YbAm2NbO6 (ytterbium americium niobium oxide) in P21/c
functional: r2SCAN meta-GGA
volume: 13.8 Å³/atom

Cd3Zn2Se5 (cadmium zinc selenide) in I-4m2
functional: Stillinger-Weber (force field)
elastic constant C44: 31.44 GPa
Poisson's ratio (Hill average): 0.282
longitudinal speed of sound in a polycrystal: 4.181 km/s
transverse speed of sound in a polycrystal: 2.304 km/s
elastic Debye temperature: 259.4 K

TiTe2 in I4/mmm
functional: DFT-LDA
net magnetic moment: 0.43 μB/atom

Al in R-3m
functional: HSE06 hybrid DFT
lowest optical phonon at the zone centre (negative if imaginary): 18.81 cm⁻¹

Cu2HgSiS4 in Pmn21
functional: r2SCAN meta-GGA
net magnetic moment: 0.00 μB/atom

LaNiGa2 intermetallic in Cmmm
functional: r2SCAN meta-GGA
plasma frequency: 3.93 eV
rms Fermi velocity: 4.28 ×10⁵ m/s
resistivity times mean free path: 14.3 ×10⁻¹⁶ Ω m²
lowest plasma frequency: 1.96 eV
highest plasma frequency: 4.69 eV
resistivity times mean free path along best axis: 9.81 ×10⁻¹⁶ Ω m²

CrUSe4 (chromium uranium selenide) in P2/m
functional: HSE06 hybrid DFT
theoretical least direct gap: 1.47 eV

LaIrPtGe2 (lanthanum iridium platinum germanide) in P4/nmm
functional: HSE06 hybrid DFT
theoretical band gap: 0.00 eV

La3SbO4Cl4 in Pmm2
functional: r2SCAN meta-GGA
mean on site force constant (La): 177 N/m
mean on site force constant (Sb): 211 N/m
mean on site force constant (O): 143 N/m
mean on site force constant (Cl): 58 N/m

CoPtSe4 (cobalt platinum selenide) in P2/m, ultrathin sheet, 3 monolayers
functional: r2SCAN+rVV10
cleavage energy: 0.72 J/m2

Ag3PtF7 (silver platinum fluoride) in Cm
functional: r2SCAN meta-GGA
remark: without LO-TO splitting
highest zone-center phonon frequency: 572 cm-1

PrRuSi in P4/nmm, 99Ru Mössbauer spectrum
functional: r2SCAN meta-GGA
isomer shift against Ru metal (Ru): -0.26 mm/s
quadrupole coupling (Ru): 0.41 mm/s
field gradient Vzz (Ru): 5.23 ×10²¹ V/m²
field gradient's asymmetry (Ru): 0.00